Computed values

(010)-oriented AcSBr surface (#61)
functional: r2SCAN+rVV10
surface IP: 6.30 eV

(100)-oriented GaTaO4 surface (#109), t_film = 9.8 Å
functional: r²SCAN
surface IP: 7.67 eV

(010)-oriented Sr2ScGaTe5 surface (#36), ScTe-terminated, with Te beneath, from the bulk band edges
functional: HSE06
surface IP: 5.41 eV

(100)-oriented Cs2ZnCl4 surface (#62), Cl-terminated, with Cs beneath, from the bulk band edges
functional: HSE06
surface IP: 7.09 eV